Formula; Symmetry; Method; Result
Ca2Ti3O8; R-3m; r²SCAN+rVV10; "cell volume (hexagonal axes) 477.8 Å³; number of atoms in the cell 39"
Ca2Co3Au; R-3m; r²SCAN+rVV10; "cell volume (hexagonal axes, Z = 3) 303.6 Å³; volume per atom 16.87 Å³"
Y4Zr2As5P; Cm; GGA-PBEsol; "cell volume 525.5 Å³; number of formula units Z 2; volume per atom 21.90 Å³"
Nb3Rh2Bi2; I4/mmm; r²SCAN+rVV10; "cell volume 288.4 Å³; number of formula units Z 2"